KZnAs (P-6m2)
functional: r²SCAN and r²SCAN+rVV10
remark: signs depend on the cell's orientation
Pockels coefficient (r22): -2.88 pm/V

γ-barium pentafluoroaluminate
functional: r2SCAN meta-GGA
remark: signs depend on the cell's orientation
Pockels coefficient (r12): 1.86 pm/V
Pockels coefficient (r61): 1.43 pm/V
Pockels coefficient (r32): -0.88 pm/V
Pockels coefficient (r22): -0.32 pm/V
Pockels coefficient (r43): 0.13 pm/V
Pockels coefficient (r63): 0.07 pm/V

orthorhombic Ag₂HgSiS₄ (Pmn2₁, no. 31)
functional: r2SCAN meta-GGA
remark: signs depend on the cell's orientation
Pockels coefficient (r33): -7.29 pm/V
Pockels coefficient (r13): 4.85 pm/V
Pockels coefficient (r51): 3.51 pm/V
Pockels coefficient (r23): 3.18 pm/V
Pockels coefficient (r42): 2.65 pm/V

orthorhombic CdZnS₂ (Pmc2₁, no. 26)
functional: r2SCAN meta-GGA
remark: signs depend on the cell's orientation
Pockels coefficient (r33): -2.70 pm/V
Pockels coefficient (r23): 1.47 pm/V
Pockels coefficient (r42): 1.28 pm/V
Pockels coefficient (r51): 1.18 pm/V
Pockels coefficient (r13): 1.09 pm/V